crystal & space group & functional & result \\
\hline
monoclinic C$_{12}$H$_{8}$Ag$_{2}$N$_{4}$ & No. 15 & r2SCAN+rVV10 & volume of the conventional unit cell (Z = 4) 1043 Å³ \\
orthorhombic Be$_{2}$NBr & No. 33 & PBE & volume of the conventional unit cell (Z = 4) 198.4 Å³ \\
trigonal ZnCuF$_{6}$ & No. 163 & r²SCAN & volume of the conventional unit cell 178.1 Å³; number of atoms in the cell 16 \\
orthorhombic PdIr$_{5}$W$_{2}$ & No. 38 & r²SCAN & volume of the conventional unit cell 232.2 Å³; number of formula units Z 2 \\
tetragonal CuPd$_{2}$Ti & No. 139 & r²SCAN & volume of the conventional unit cell (8 atoms) 112.5 Å³; volume per atom 14.06 Å³ \\
2H epsilon-GaSe & - & PBE+D3(BJ) & volume of the conventional unit cell (8 atoms) 195.4 Å³ \\
monoclinic Cs$_{3}$RbO$_{4}$ & No. 5 & r²SCAN & volume of the conventional unit cell 403.8 Å³; number of formula units Z 2 \\
Ba8Sb2AsP & Amm2 & AM05 & volume of the conventional unit cell 927.1 Å³; number of formula units Z 2; volume per atom 38.63 Å³ \\
rhombohedral TiCaF$_{6}$ & No. 148 & PBEsol & volume of the conventional unit cell (hexagonal axes, 24 atoms) 417.4 Å³ \\
tetragonal In$_{5}$AgLa & No. 123 & r²SCAN & volume of the conventional unit cell 181.0 Å³; number of formula units Z 1 \\
tetragonal LiNaFr$_{2}$Te$_{2}$ & No. 115 & HSE06 & volume of the conventional unit cell 236.9 Å³; number of formula units Z 1; volume per atom 39.48 Å³ \\
monoclinic Ag$_{2}$La$_{2}$O$_{5}$ & No. 12 & AM05 & volume of the conventional unit cell (18 atoms) 272.4 Å³ \\